{"formula": "Mn₃CoSi₄", "sg": "#146", "case": "double counting: fixed, bands: pbesol, kelvin: 600", "xc": "PBEsol+DMFT at 600 K with a fixed double counting, paramagnetic", "paramagnet's gap by DMFT [eV]": 0.0, "mass enhancement by DMFT": 1.74, "electronic heat capacity coefficient γ by DMFT, per formula unit [mJ/(mol K²)]": 34.1, "lasting local moment by DMFT [μB]": 0.66, "instantaneous local moment by DMFT [μB]": 1.97}
{"formula": "CoNiCu₃", "sg": "#166", "case": "double counting: fixed, bands: pbesol, kelvin: 600", "xc": "PBEsol+DMFT at 600 K with a fixed double counting, paramagnetic", "paramagnet's gap by DMFT [eV]": 0.0, "mass enhancement by DMFT": 2.10, "electronic heat capacity coefficient γ by DMFT, per formula unit [mJ/(mol K²)]": 34.8, "paramagnet's largest lasting local moment along one axis by DMFT [μB]": 0.90, "largest instantaneous local moment along one axis by DMFT [μB]": 1.65}
{"formula": "Mn₅Ga₃", "sg": "#65", "xc": "r²SCAN+DMFT at 600 K with a fixed double counting, paramagnetic", "paramagnet's gap by DMFT [eV]": 0.0, "largest instantaneous local moment along one axis by DMFT [μB]": 3.30, "paramagnet's largest lasting local moment along one axis by DMFT [μB]": 2.97}
{"formula": "Nb₄VTe₄", "sg": "#10", "case": "double counting: fixed, bands: r2scan, kelvin: 600", "xc": "r²SCAN+DMFT at 600 K with a fixed double counting, paramagnetic", "paramagnet's gap by DMFT [eV]": 0.0, "paramagnet's largest lasting local moment along one axis by DMFT [μB]": 1.09, "largest instantaneous local moment along one axis by DMFT [μB]": 2.06}
{"formula": "Fe₇Sn", "sg": "#229", "case": "double counting: fixed, bands: pbesol, kelvin: 600", "xc": "PBEsol+DMFT at 600 K with a fixed double counting, paramagnetic", "paramagnet's gap by DMFT [eV]": 0.0, "paramagnet's largest lasting local moment along one axis by DMFT [μB]": 2.36, "largest instantaneous local moment along one axis by DMFT [μB]": 2.64}
{"formula": "Pt₂NiIn", "sg": "#123", "case": "u: 5.0, double counting: fixed, kelvin: 600", "xc": "PBEsol+DMFT at 600 K with U = 5 eV and a fixed double counting, paramagnetic", "paramagnet's gap by DMFT [eV]": 0.0, "mass enhancement by DMFT": 1.40, "electronic heat capacity coefficient γ by DMFT, per formula unit [mJ/(mol K²)]": 14.7, "paramagnet's largest lasting local moment along one axis by DMFT [μB]": 0.30, "largest instantaneous local moment along one axis by DMFT [μB]": 1.04}
{"formula": "V₃CSb", "sg": "#63", "xc": "PBEsol+DMFT at 600 K with a fixed double counting, paramagnetic", "paramagnet's gap by DMFT [eV]": 0.0, "mass enhancement by DMFT": 1.33, "electronic heat capacity coefficient γ by DMFT, per formula unit [mJ/(mol K²)]": 15.2, "largest instantaneous local moment along one axis by DMFT [μB]": 1.88, "paramagnet's largest lasting local moment along one axis by DMFT [μB]": 0.34}
{"formula": "Co2Pd3Zn4", "sg": "P-3m1", "xc": "r²SCAN+DMFT at 600 K with a fixed double counting, paramagnetic", "paramagnet's gap by DMFT [eV]": 0.0}
{"formula": "ScMnSi", "sg": "#189", "case": "double counting: fixed, kelvin: 600", "xc": "r²SCAN+DMFT at 600 K with a fixed double counting, paramagnetic", "paramagnet's gap by DMFT [eV]": 0.0, "paramagnet's largest lasting local moment along one axis by DMFT [μB]": 2.36, "largest instantaneous local moment along one axis by DMFT [μB]": 2.88}
{"formula": "MnFe₃Al₄", "sg": "#139", "case": "double counting: fixed, bands: pbesol, kelvin: 600", "xc": "PBEsol+DMFT at 600 K with a fixed double counting, paramagnetic", "paramagnet's gap by DMFT [eV]": 0.0, "paramagnet's largest lasting local moment along one axis by DMFT [μB]": 2.39, "largest instantaneous local moment along one axis by DMFT [μB]": 2.81}
{"formula": "CrNb6O4", "sg": "P4/mmm", "case": "double counting: following, bands: pbesol, kelvin: 600", "xc": "PBEsol+DMFT at 600 K, paramagnetic", "paramagnet's gap by DMFT [eV]": 0.0, "paramagnet's largest lasting local moment along one axis by DMFT [μB]": 2.09, "largest instantaneous local moment along one axis by DMFT [μB]": 2.85}
{"formula": "Ti₄MnIn₂Al", "sg": "#123", "case": "double counting: fixed, bands: r2scan, kelvin: 600", "xc": "r²SCAN+DMFT at 600 K with a fixed double counting, paramagnetic", "paramagnet's gap by DMFT [eV]": 0.0, "mass enhancement by DMFT": 1.27, "electronic heat capacity coefficient γ by DMFT, per formula unit [mJ/(mol K²)]": 13.3, "paramagnet's largest lasting local moment along one axis by DMFT [μB]": 0.30, "largest instantaneous local moment along one axis by DMFT [μB]": 1.97}